DFT results

With r2SCAN's bands fitted to HSE06's (with spin-orbit coupling), we obtain for Li₂Ca₂Se₃ (R-3m) (temperature: 300, bands: hse06, carriers: holes, doping: 19) an energy gap E_g of the band structure used, at the HSE06+SOC level of 3.29 eV.
With r2SCAN's bands fitted to HSE06's (with spin-orbit coupling), we obtain for RbCuPdSe5 (P21/m) an energy gap E_g of the band structure used, at the HSE06+SOC level of 1.75 eV.